Calculated properties

## Zr-Fe-Zn compound ZrFe<sub>4</sub>Zn in #216
r2SCAN meta-GGA results
bare conduction-electron plasma energy E<sub>p</sub>: 3.49 eV
lowest plasmon excitation energy: 15.57 eV
LSPR quality factor −ε′/ε″ (λ = 633 nm): 0.02
solar absorptivity of the opaque material: 39 %
visible light transmittance of a 10 nm film: 21 %
mean imaginary dielectric constant ε₂ due to interband transitions at wavelengths of 800 to 2500 nm: 53

## Sn<sub>2</sub>Se<sub>3</sub> (tin selenide) in #167
r2SCAN+rVV10 results
bare conduction-electron plasma energy E<sub>p</sub>: 2.57 eV
smallest principal value of unscreened ħω_p: 2.22 eV
lowest plasmon excitation energy: 1.28 eV
optical transparency window width ΔE above the plasmon: 0.00 eV
solar absorptivity of the opaque material: 59 %
visible light transmittance of a 10 nm film: 34 %

## Bi<sub>6</sub>FO<sub>8</sub> in #148
r2SCAN meta-GGA results
bare conduction-electron plasma energy E<sub>p</sub>: 2.43 eV
smallest principal value of unscreened ħω_p: 2.33 eV
lowest plasmon excitation energy: 1.31 eV
optical transparency window width ΔE above the plasmon: 2.06 eV
solar absorptivity of the opaque material: 78 %
visible light transmittance of a 10 nm film: 86 %

## Sr-Rh-Zn compound Sr<sub>2</sub>Rh<sub>5</sub>Zn<sub>5</sub> in #47
r2SCAN meta-GGA results
bare conduction-electron plasma energy E<sub>p</sub>: 3.88 eV
smallest principal value of unscreened ħω_p: 2.94 eV
lowest plasmon excitation energy: 12.66 eV
LSPR quality factor −ε′/ε″ (λ = 633 nm): 0.53
solar absorptivity of the opaque material: 37 %
visible light transmittance of a 10 nm film: 29 %

## Y5HfSb6 in C2/m
r2SCAN+rVV10 results
bare conduction-electron plasma energy E<sub>p</sub>: 3.09 eV
smallest principal value of unscreened ħω_p: 2.99 eV
lowest plasmon excitation energy: 15.27 eV
solar absorptivity of the opaque material: 60 %
visible light transmittance of a 10 nm film: 31 %
hyperbolic spectral bandwidth Δ(ħω): 0.00 eV

## ZrTi6Bi6 in P6/mmm
r2SCAN meta-GGA results
bare conduction-electron plasma energy E<sub>p</sub>: 2.83 eV
lowest plasmon excitation energy: 17.06 eV
solar absorptivity of the opaque material: 45 %
visible light transmittance of a 10 nm film: 22 %
hyperbolic spectral bandwidth Δ(ħω): 0.00 eV
mean imaginary dielectric constant ε₂ due to interband transitions at wavelengths of 800 to 2500 nm: 38

## Ti-Mn-Fe-Ga compound TiMnFeGa in #216
r2SCAN meta-GGA results
bare conduction-electron plasma energy E<sub>p</sub>: 4.37 eV
lowest plasmon excitation energy: 16.60 eV
solar absorptivity of the opaque material: 45 %
visible light transmittance of a 10 nm film: 29 %
mean imaginary dielectric constant ε₂ due to interband transitions at wavelengths of 800 to 2500 nm: 30

## Sc-Cu-Ga compound Sc<sub>2</sub>Cu<sub>3</sub>Ga in #69
r2SCAN meta-GGA results
bare conduction-electron plasma energy E<sub>p</sub>: 4.49 eV
smallest principal value of unscreened ħω_p: 4.00 eV
lowest plasmon excitation energy: 13.35 eV
LSPR quality factor −ε′/ε″ (λ = 633 nm): 0.80
solar absorptivity of the opaque material: 36 %
visible light transmittance of a 10 nm film: 40 %

## UReB<sub>3</sub> (uranium rhenium boride) in #194
r2SCAN meta-GGA results
bare conduction-electron plasma energy E<sub>p</sub>: 2.21 eV
smallest principal value of unscreened ħω_p: 1.50 eV
lowest plasmon excitation energy: 19.85 eV
solar absorptivity of the opaque material: 46 %
visible light transmittance of a 10 nm film: 20 %
hyperbolic spectral bandwidth Δ(ħω): 0.00 eV

## LaAuGa in C2/m
r2SCAN meta-GGA results
bare conduction-electron plasma energy E<sub>p</sub>: 3.52 eV
smallest principal value of unscreened ħω_p: 2.99 eV
lowest plasmon excitation energy: 12.46 eV
LSPR quality factor −ε′/ε″ (λ = 633 nm): 0.08
solar absorptivity of the opaque material: 44 %
visible light transmittance of a 10 nm film: 28 %

## Sc-Pd-Au compound ScPdAu<sub>6</sub> in #12
r2SCAN meta-GGA results
bare conduction-electron plasma energy E<sub>p</sub>: 4.92 eV
smallest principal value of unscreened ħω_p: 4.55 eV
LSPR quality factor −ε′/ε″ (λ = 633 nm): 0.08
solar absorptivity of the opaque material: 39 %
visible light transmittance of a 10 nm film: 27 %
hyperbolic spectral bandwidth Δ(ħω): 0.00 eV

## Mg2In3Ga2 in P-1
r2SCAN meta-GGA results
bare conduction-electron plasma energy E<sub>p</sub>: 6.01 eV
smallest principal value of unscreened ħω_p: 4.86 eV
lowest plasmon excitation energy: 12.04 eV
LSPR quality factor −ε′/ε″ (λ = 633 nm): 0.82
solar absorptivity of the opaque material: 23 %
visible light transmittance of a 10 nm film: 12 %

## Ba6PtIn2O in Fm-3m
r2SCAN meta-GGA results
bare conduction-electron plasma energy E<sub>p</sub>: 2.07 eV
lowest plasmon excitation energy: 8.55 eV
solar absorptivity of the opaque material: 57 %
visible light transmittance of a 10 nm film: 52 %
mean imaginary dielectric constant ε₂ due to interband transitions at wavelengths of 800 to 2500 nm: 19

## Ti-Ir-Cu compound Ti<sub>6</sub>Ir<sub>5</sub>Cu in #71
r2SCAN meta-GGA results
bare conduction-electron plasma energy E<sub>p</sub>: 4.28 eV
smallest principal value of unscreened ħω_p: 3.57 eV
lowest plasmon excitation energy: 13.51 eV
solar absorptivity of the opaque material: 43 %
visible light transmittance of a 10 nm film: 22 %
hyperbolic spectral bandwidth Δ(ħω): 0.00 eV

## La5Cu2Au5 in C2/m
r2SCAN meta-GGA results
bare conduction-electron plasma energy E<sub>p</sub>: 3.02 eV
smallest principal value of unscreened ħω_p: 2.42 eV
lowest plasmon excitation energy: 11.68 eV
LSPR quality factor −ε′/ε″ (λ = 633 nm): 0.78
solar absorptivity of the opaque material: 36 %
visible light transmittance of a 10 nm film: 40 %

## Pr-Ni-In compound PrNi<sub>3</sub>In<sub>6</sub> in #59
r2SCAN meta-GGA results
bare conduction-electron plasma energy E<sub>p</sub>: 3.75 eV
smallest principal value of unscreened ħω_p: 2.70 eV
lowest plasmon excitation energy: 12.47 eV
solar absorptivity of the opaque material: 42 %
visible light transmittance of a 10 nm film: 21 %
hyperbolic spectral bandwidth Δ(ħω): 0.00 eV

## Y<sub>3</sub>Ni<sub>7</sub>B<sub>2</sub> (yttrium nickel boride) in #166
r2SCAN meta-GGA results
bare conduction-electron plasma energy E<sub>p</sub>: 3.11 eV
smallest principal value of unscreened ħω_p: 2.85 eV
lowest plasmon excitation energy: 10.64 eV
LSPR quality factor −ε′/ε″ (λ = 633 nm): 0.13
solar absorptivity of the opaque material: 41 %
visible light transmittance of a 10 nm film: 24 %

## Ag-Au-Al compound Ag<sub>2</sub>Au<sub>3</sub>Al<sub>2</sub> in #12
r2SCAN meta-GGA results
bare conduction-electron plasma energy E<sub>p</sub>: 6.68 eV
smallest principal value of unscreened ħω_p: 6.06 eV
LSPR quality factor −ε′/ε″ (λ = 633 nm): 0.36
solar absorptivity of the opaque material: 28 %
visible light transmittance of a 10 nm film: 21 %
hyperbolic spectral bandwidth Δ(ħω): 0.00 eV

## La-Ag-Au-Sn compound La<sub>2</sub>Ag<sub>3</sub>AuSn<sub>4</sub> in #115
r2SCAN meta-GGA results
bare conduction-electron plasma energy E<sub>p</sub>: 4.05 eV
smallest principal value of unscreened ħω_p: 3.27 eV
lowest plasmon excitation energy: 11.85 eV
LSPR quality factor −ε′/ε″ (λ = 633 nm): 0.04
solar absorptivity of the opaque material: 42 %
visible light transmittance of a 10 nm film: 24 %

## HfNi<sub>4</sub>P<sub>2</sub> (hafnium nickel phosphide) in #136
r2SCAN meta-GGA results
bare conduction-electron plasma energy E<sub>p</sub>: 3.43 eV
smallest principal value of unscreened ħω_p: 3.32 eV
LSPR quality factor −ε′/ε″ (λ = 633 nm): 0.18
solar absorptivity of the opaque material: 44 %
visible light transmittance of a 10 nm film: 37 %
mean imaginary dielectric constant ε₂ due to interband transitions at wavelengths of 800 to 2500 nm: 40

## NSY<sub>2</sub> in #194
r2SCAN meta-GGA results
bare conduction-electron plasma energy E<sub>p</sub>: 3.89 eV
smallest principal value of unscreened ħω_p: 1.98 eV
lowest plasmon excitation energy: 14.51 eV
solar absorptivity of the opaque material: 60 %
hyperbolic spectral bandwidth Δ(ħω): 0.53 eV

## Y<sub>2</sub>Pt<sub>3</sub>CuGe<sub>4</sub> (yttrium platinum copper germanide) in #115
r2SCAN meta-GGA results
bare conduction-electron plasma energy E<sub>p</sub>: 5.21 eV
smallest principal value of unscreened ħω_p: 4.82 eV
lowest plasmon excitation energy: 16.26 eV
LSPR quality factor −ε′/ε″ (λ = 633 nm): 0.34
solar absorptivity of the opaque material: 41 %
visible light transmittance of a 10 nm film: 39 %

## La-Ni-Pd-Ga compound La<sub>2</sub>NiPd<sub>3</sub>Ga<sub>4</sub> in #115
r2SCAN meta-GGA results
bare conduction-electron plasma energy E<sub>p</sub>: 4.25 eV
smallest principal value of unscreened ħω_p: 2.82 eV
lowest plasmon excitation energy: 12.63 eV
LSPR quality factor −ε′/ε″ (λ = 633 nm): 0.63
solar absorptivity of the opaque material: 35 %
visible light transmittance of a 10 nm film: 35 %

## Mg3Cu4Al2 in C2/m
r2SCAN meta-GGA results
bare conduction-electron plasma energy E<sub>p</sub>: 6.03 eV
smallest principal value of unscreened ħω_p: 4.83 eV
lowest plasmon excitation energy: 13.46 eV
LSPR quality factor −ε′/ε″ (λ = 633 nm): 1.6
solar absorptivity of the opaque material: 26 %
visible light transmittance of a 10 nm film: 35 %